Computed values

Q: What does DFT-r2SCAN give for orthorhombic Ba2 O5 Sc2 (Ima2)?
A: The ⟨V_Bader⟩(Ba) is 23.6 Å3, the ⟨V_Bader⟩(Sc) is 9.6 Å3 and the ⟨V_Bader⟩(O) is 16.1 Å3.

Task: estimate the r2SCAN+rVV10 result for Ba5In4Sb6 (Pmmn).
Answer: ⟨V_Bader⟩(Ba) 30.0 Å3, ⟨V_Bader⟩(In) 28.4 Å3 and ⟨V_Bader⟩(Sb) 47.7 Å3